Computed values

[DFT (r2SCAN)] La2PtAg3 (space group Pmm2): La 5d PDOS at EF (states/eV/La atom) = 1.24, La 4f PDOS at EF (states/eV/La atom) = 0.14, Pt 5d PDOS at EF (states/eV/Pt atom) = 0.17, Ag 4d PDOS at EF (states/eV/Ag atom) = 0.042
[r2SCAN+rVV10 with HSE06 band edges] Bi3InSn2Se8 (space group No. 12), Sb substituting for Sn, growth conditions giving the lowest defect formation energy: formation energy at the VBM for charge state +1 = -0.50 eV, formation energy at the VBM for charge state 0 = 0.15 eV
[DFT (r2SCAN)] LaAuZn2 (space group No. 216): reflectance at a wavelength of 450 nm = 42 %, reflectance at a wavelength of 550 nm = 65 %, reflectance at a wavelength of 633 nm = 73 %, reflectance at a wavelength of 650 nm = 74 %
[DFT (r2SCAN)] monoclinic InVO4 (space group No. 12), Nb substituting for In (site 1 of 2), 25% Nb doping: calculated gap between the highest occupied and lowest unoccupied levels = 0.296 eV
[r2SCAN+rVV10] Na3PaPu3Te8 (space group No. 166): conduction-band density-of-states effective mass = 17 m0, electron effective density of states (Nc) at 300 K = 1.8e+21 cm⁻³, energy separation to the next conduction band of the same spin = 0.00 eV, DOS effective mass m*_DOS (holes) = 13 m0, effective density of states in the valence band at 300 K = 1.1e+21 cm⁻³, separation of the two highest valence bands in the VBM spin channel = 0.55 eV
[r2SCAN+rVV10] Co2AlSi2(0001)/AgGaS2(101) junction (remark: this method failed a lab check: work of separation): W_sep = 1.33 J m⁻²
[r2SCAN, of the electrons alone, at long wavelengths] Sr2ScGaO5 (space group No. 46): birefringence δ = 0.033, refractive index = 1.911
[DFT (r2SCAN)] CdBeSe2 (space group No. 33): 44 component of the elastic stiffness tensor in Voigt notation = 26.8 GPa, 55 component of the elastic stiffness tensor in Voigt notation = 23.4 GPa, 66 component of the elastic stiffness tensor in Voigt notation = 30.3 GPa
[DFT (r2SCAN)] Ba3CaPt (space group No. 221): formation energy = -0.42 eV atom⁻¹
[RPBE] HfNi4As2(211) surface (space group No. 136): H adsorption energy (RPBE) = -0.44 eV, N adsorption energy (RPBE) = -0.07 eV, RPBE adsorption energy difference E_ads(H) − E_ads(N) = -0.36 eV
[r2SCAN+rVV10] NaBe4P3 (space group No. 166): electron effective mass = 0.35 m0
[r2SCAN+rVV10 with HSE06 band edges] wurtzite CdSe, Se vacancy, growth conditions giving the lowest defect formation energy (remark: further charges may be stable): defect formation energy E^f for a mid-gap Fermi level = 1.25 eV
[DFT (r2SCAN)] ordered LaRh2Ga1.5Al0.5 (space group No. 115): density of electronic states at εF = 0.45 per eV per atom
[GW (G0W0 from HSE06)] K5AuBr4 (space group No. 12), in the unit cell of K5AuCl4: calculated minimum direct energy gap = 5.932 eV
[r2SCAN with HSE06 band edges] ordered Ge0.5Si0.5S2 (space group No. 82), S-on-Si antisite: ZPL (e⁻ capture at q = +1) = 2.34 eV, Franck–Condon relaxation energy on electron trapping by the +1 charge state = 0.55 eV, mean phonon energy ħω for electron capture at q = +1 = 35 meV, lower bound on the HR factor for electron capture at charge +1 = 15.5, classical energy barrier to non-radiative electron capture by the defect in charge state +1 = 1.46 eV, emission peak energy for radiative electron capture in charge state +1 = 1.79 eV
[DFT (r2SCAN)] YPt2GaSi (space group No. 129): Ga 4p PDOS per atom integrated over occupied states = 2.3, band center ε_4p − EF of occupied Ga states = -3.56 eV, Si 3p PDOS per atom integrated over occupied states = 2.9, band center ε_3p − EF of occupied Si states = -4.44 eV
[DFT (r2SCAN)] NbPt12Ga3 (space group No. 123): volume per atom = 15.1 Å³/atom
[DFT (PBEsol)] Ta2Hf2Ru (space group No. 139): lowest optical phonon frequency at Γ (imaginary shown as negative) = 80.70 cm⁻¹, phonon-limited basal-plane resistivity at 300 K = 37.52 μΩ-cm, phonon-limited resistivity along the c axis at 300 K = 134.0 μΩ-cm, λ = 1.050, average distance an electron travels between collisions at 300 K = 1.998 nm
[DFT (r2SCAN)] Hf2Ti3Ir (space group No. 194): magnitude of CQ(Ti) = 2.37 MHz, highest pure quadrupole resonance frequency of titanium = 0.503 MHz
[DFT (r2SCAN)] Cu4Te5O12Cl4 (space group No. 85): in-plane (ab) electron effective mass = 43 m0, electron effective mass along c = 39 m0
[DFT (r2SCAN)] TiCuSi2(112) surface (space group No. 129), top layer Si, then Ti: half the trace of the surface stress tensor (tensile positive) = 2.1 N/m
[r2SCAN+rVV10] LaAg2Bi2 (space group Cmcm): interband contribution to ε2 at 0.5 eV = 44, interband contribution to ε2 at 0.75 eV = 26, interband contribution to ε2 at 1 eV = 20, interband contribution to ε2 at 1.25 eV = 19, interband contribution to ε2 at 1.5 eV = 19, interband contribution to ε2 at 2 eV = 18
[DFT (r2SCAN)] BaSr2Ge4 (space group No. 71): 44 component of the elastic stiffness tensor in Voigt notation = 29.9 GPa, 55 component of the elastic stiffness tensor in Voigt notation = 23.7 GPa, 66 component of the elastic stiffness tensor in Voigt notation = 41.6 GPa
[DFT (r2SCAN)] RbNbB2O6 (space group No. 31): ε(0) = 10.1
[r2SCAN with spin–orbit coupling] ScCrRh4In2 (space group P4/mmm): Rh orbital moment for magnetization along the c axis = 0.014 Bohr magnetons, orbital moment of Rh for a-axis magnetisation = 0.004 Bohr magnetons
[vdW-DF3-opt2] KAgTe (space group No. 187): bulk modulus B = 27 GPa
[DFT (r2SCAN)] La8PtCu2 (space group No. 12): La 5d PDOS at EF (states/eV/La atom) = 0.88, La 4f PDOS at EF (states/eV/La atom) = 0.11, Pt 5d PDOS at EF (states/eV/Pt atom) = 0.19, Cu 3d PDOS at EF (states/eV/Cu atom) = 0.092
[r2SCAN+rVV10] K4CrPu3S8 (space group No. 166): separation of the two highest valence bands in the VBM spin channel = 0.00 eV, splitting between the highest spin-up and highest spin-down valence states = 1.69 eV
[DFT (r2SCAN)] TiWMnFe (space group No. 216): avg. Bader charge (Ti) = 1.35 e, avg. Bader charge (W) = -0.21 e, avg. Bader charge (Mn) = -0.53 e, avg. Bader charge (Fe) = -0.60 e
[DFT (r2SCAN)] Cu2HgSiSe4 (space group No. 121): volume per atom = 22.5 Å³/atom
[HSE06+D3(BJ)] ordered HgTeSe1.5S0.5 (space group No. 8), -0.75% isotropic strain within the (001) plane: lowest optical phonon frequency at Γ (imaginary shown as negative) = -58.80 cm⁻¹
[DFT (PBEsol)] Pt2ZnGa2 (space group No. 164): bulk resistivity at room temperature = 10.7 μΩ-cm